First-principles data

We ran r2SCAN meta-GGA on Y$_{2}$Ir$_{2}$Cu (space group Immm) and found that its conventional cell volume is 195.0 Å³ and its number of formula units Z is 2.

When Y$_{6}$CrGe (space group C2/m) is calculated with r2SCAN meta-GGA, the volume of the conventional unit cell is 1843 Å³ and the number of formula units Z is 8.

When MgCd$_{3}$S$_{2}$Se$_{2}$ (space group P3m1) is calculated with DFT (PBE), the unit-cell volume is 218.0 Å³, the number of formula units Z is 1 and the volume per atom is 27.25 Å³.

When Hf2Nb2BC3 (space group P4/mmm) is calculated with r2SCAN meta-GGA, the cell volume V (8 atoms) is 96.56 Å³.

We ran r2SCAN meta-GGA on NiCu$_{2}$Al (space group F$\bar{4}$3m) and found that its unit-cell volume is 186.5 Å³ and its number of atoms in the cell is 16.

When Au$_{4}$Cu (space group I4/mmm) is calculated with BEEF-vdW, the unit cell volume (Z = 2) is 173.7 Å³ and the volume per atom is 17.37 Å³.

When Mg$_{3}$P$_{2}$ (space group Pn$\bar{3}$m) is calculated with DFT-LDA, the unit cell volume is 214.3 Å³ and the number of formula units Z is 2.

When K$_{2}$SnF$_{6}$ (space group P$\bar{3}$1m) is calculated with PET-MAD-S 1.6 (machine-learned potential), the volume of the conventional unit cell (9 atoms) is 159.3 Å³.

We ran DFT (PBEsol) on Al$_{4}$PAs$_{3}$ (space group Amm2) and found that its unit-cell volume is 356.4 Å³ and its number of formula units Z is 2.

When Zr$_{3}$InN (space group Pm$\bar{3}$m) is calculated with DFT (PBEsol), the unit-cell volume is 89.20 Å³ and the number of formula units Z is 1.

We ran DFT-LDA on MgSeS (space group Cm) and found that its unit-cell volume is 130.2 Å³ and its number of formula units Z is 2.

When GaAl$_{3}$Ge$_{4}$As$_{4}$O$_{24}$ (space group Pmm2) is calculated with r2SCAN+rVV10, the volume of the conventional unit cell is 326.5 Å³ and the number of atoms in the cell is 36.